With r2SCAN+U, we obtain for βI-Li$_2$CoSiO$_4$ (at 600 K) a cubic forces at classical thermal displacements percent of harmonic of 24, a four phonon percent of heat carrying phonons scattering of 10 and a tunnelling percent of conductivity of 12.